Simulation summary

Crystal; Symmetry; Method; Result
Mg4ZnO5; R-3m; LDA; "unit-cell volume (hexagonal axes) 278.6 Å³; number of formula units Z 3"
Nb4Ga4BiSb3; I4mm; PET-OMat-S (machine-learned potential); conventional cell volume (Z = 2) 478.8 Å³
NbTeSe; C2/m; r2SCAN+D4; volume of the conventional unit cell (Z = 8) 592.1 Å³
ZrGe; Cmcm; GGA-PBE; cell volume (8 atoms) 172.5 Å³
AuIn24As7Se24; P1; r2SCAN+rVV10; "unit cell volume (56 atoms) 1634 Å³; volume per atom 29.18 Å³"
CaZrC4; P-1; GGA-PBEsol; "volume of the unit cell 75.95 Å³; number of atoms in the cell 6; volume per atom 12.66 Å³"
Ba3In2O6; I4/mmm; r²SCAN; "unit cell volume 382.8 Å³; number of atoms in the cell 22; volume per atom 17.40 Å³"
ScHf3B2BiS; P3m1; r²SCAN; conventional cell volume (Z = 1) 142.0 Å³
MnRuGa2; I4/mmm; r²SCAN; "volume of the conventional unit cell 111.6 Å³; number of formula units Z 2"
Cd4SnBi7; P2; r²SCAN; "unit cell volume 395.9 Å³; number of formula units Z 1; volume per atom 32.99 Å³"
Hf4ZrC4; I4/m; r²SCAN; "unit-cell volume 251.8 Å³; number of formula units Z 2; volume per atom 13.99 Å³"
ZrTiSi; P-62m; mBEEF; "unit cell volume 156.6 Å³; number of atoms in the cell 9"
AsP2S6; P-31m; rev-vdW-DF2; "volume of the conventional unit cell 171.8 Å³; number of atoms in the cell 9"
LaRuGe3; I4mm; r²SCAN; cell volume (10 atoms) 199.4 Å³
Cs2HgSe2; Pbam; optB86b-vdW; "unit cell volume (Z = 2) 400.5 Å³; volume per atom 40.05 Å³"
KMgSbCl6; P312; PET-OMAD-S+D3(BJ) (machine-learned potential); "volume of the unit cell 245.8 Å³; number of atoms in the cell 9"
BaSrTiSnO6; Pmmm; rigid-ion Morse (force field); "unit cell volume 130.8 Å³; number of atoms in the cell 10"
TiNi6Pt4ZnAl8; P4mm; r²SCAN; unit cell volume (40 atoms) 514.4 Å³
LaAuAs; I4_1md; SevenNet-l3i5 (machine-learned potential); "cell volume V (12 atoms) 296.1 Å³; volume per atom 24.68 Å³"
Bi2Pt2AuTe4; P-3m1; r2SCAN+rVV10; unit cell volume (9 atoms) 231.2 Å³
MgCdSn2O6; R3; MS1; "unit-cell volume (hexagonal axes) 367.7 Å³; number of formula units Z 3"
α-As2Te3; -; rev-vdW-DF2; unit cell volume (Z = 4) 575.0 Å³
La2NiPtGa4Al8; I4/mmm; PET-OMat-S (machine-learned potential); conventional cell volume (32 atoms) 603.3 Å³
W3FeS4; P-1; r²SCAN; unit cell volume (Z = 2) 272.7 Å³